First-principles data

We ran HSE06 on CuZn<sub>2</sub>(PO<sub>4</sub>)<sub>2</sub> (space group P-1, #2) and found that its calculated least direct gap is 4.04 eV.

We ran HSE06 on NaHgCdF<sub>6</sub> (space group Pc, #7) and found that its calculated least direct gap is 1.85 eV and its calculated band gap with spin-orbit coupling is 1.82 eV.

When C<sub>10</sub>H<sub>9</sub>Cl<sub>2</sub>N<sub>3</sub>O<sub>5</sub> (space group P-1, #2) is calculated with HSE06, the calculated least direct gap is 2.04 eV and the calculated band gap with spin-orbit coupling is 2.03 eV.

When SbCl5 (space group P63/mmc) is calculated with HSE06, the calculated least direct gap is 2.85 eV, the calculated band gap with spin-orbit coupling is 2.83 eV and the calculated least direct gap with spin-orbit coupling is 2.83 eV.

When V<sub>3</sub>SeI<sub>7</sub> (space group P1, #1) is calculated with HSE06, the calculated least direct gap is 1.45 eV.

We ran HSE06 on Rb3Li2ZnF9 (space group P-3m1) and found that its calculated least direct gap is 0.35 eV.

We ran HSE06 on KCdBe2F8 (space group C2/m) and found that its calculated least direct gap is 2.79 eV.

When CH<sub>5</sub>NaO<sub>6</sub>P<sub>2</sub> (space group P2<sub>1</sub>/c, #14) is calculated with HSE06, the calculated least direct gap is 7.80 eV and the calculated band gap with spin-orbit coupling is 7.79 eV.

We ran HSE06 on CuGaIBr<sub>3</sub> (space group P1, #1) and found that its calculated least direct gap is 3.25 eV, its calculated band gap with spin-orbit coupling is 3.13 eV and its calculated least direct gap with spin-orbit coupling is 3.13 eV.

We ran r2SCAN on Rb<sub>2</sub>HgPb (space group Cmcm, #63) and found that its calculated least direct gap is 0.45 eV and its calculated band gap with spin-orbit coupling is 0.44 eV.

We ran HSE06 on NiTcI<sub>6</sub> (space group P-31m, #162) and found that its calculated least direct gap is 1.60 eV.

When Bi2O3 (space group P42/m) is calculated with r2SCAN, the calculated least direct gap is 1.18 eV. As measured, Bi2O3 (β, tetragonal, P-421c) has a band gap of 2.58 eV.

We ran HSE06 on LuPaO<sub>4</sub> (space group P4/mmm, #123) and found that its calculated least direct gap is 4.20 eV, its calculated band gap with spin-orbit coupling is 3.90 eV and its calculated least direct gap with spin-orbit coupling is 4.16 eV.

We ran HSE06 on CdMnTeO<sub>6</sub> (space group P-31c, #163) and found that its calculated least direct gap is 3.87 eV and its calculated band gap with spin-orbit coupling is 3.80 eV.

When WSi<sub>2</sub>O<sub>7</sub> (space group Pa-3, #205) is calculated with r²SCAN+rVV10, the calculated least direct gap is 3.60 eV.

When monoclinic CaGe<sub>2</sub>O<sub>5</sub> is calculated with GW (G0W0@r²SCAN), the calculated least direct gap is 5.51 eV, the quasiparticle weight at valence top is 0.78, the quasiparticle weight at conduction bottom is 0.84, the calculated band gap with spin-orbit coupling is 5.49 eV and the calculated least direct gap with spin-orbit coupling is 5.51 eV.